DFT results

r²SCAN run on Ru2NiSc4 (R-3m, No. 166) finished: states at the Fermi level = 0.42 per eV per atom
HSE06 run on C11H10N2O2 (Cc) finished: calculated least direct gap = 4.24 eV, calculated band gap with spin-orbit coupling = 4.18 eV
GGA-PBEsol run on Mo4GaGeC2 (P-6m2), -3% uniaxial strain along [0001] finished: density of states within about 0.2 eV of the Fermi level = 0.519 states/eV per atom, energy relative to the unstrained cell = 7.428 meV/atom, uniaxial stress, positive in tension = -5.750 GPa
r2SCAN+U+rVV10 run on CrCdCs2Br6 (I4/mmm, No. 139) finished: site moments (Cr) = 3.57 μB
r2SCAN+rVV10 with HSE06 band edges run on Ge3SeS2 (P21/m), Se on S's site, site 2e at 0.73 0.25 0.95, in the growth that favours it most finished: formation energy with Fermi level at valence band top (charge 0) = -0.02 eV
r2SCAN+rVV10 run on Fm-3m erbium arsenide (100) on top of F-43m indium arsenide (100) finished: shortest distance across = 2.68 Å, interface dipole = -0.33 eV
r2SCAN with HSE06 band edges run on In2S3 (I41/amd), N on S's site, site 16h at 0 0.01 0.75 finished: transition level above valence band (+3/+2) = 0.71 eV, transition level below conduction band (+3/+2) = 1.16 eV
r2SCAN + spin-orbit coupling run on Al2CS (P-4m2) (remark: The undoped crystal's own electrons and holes change the coefficient by 10 μV/K or more up to 10¹⁸ per cm³ at 900 K, and the second set's often at heavier doping and lower temperature too. Those values hang on the gap, and on giving electrons and holes the same relaxation time. r2SCAN usually makes a gap too narrow. HSE06 gives these bands a gap of 1.18 eV) finished: undoped Seebeck coefficient with scattering by density of states (600 K) = -678 μV/K, undoped Seebeck coefficient with scattering by density of states (900 K) = -478 μV/K